r2SCAN predicts that LiY3Si2O8F2 (#15) has a volume of the unit cell of 754.6 Å³ and a number of formula units Z of 4. r2SCAN gives PtMn (#221) (remark: not the ground state) a volume of the unit cell (Z = 1) of 30.15 Å³.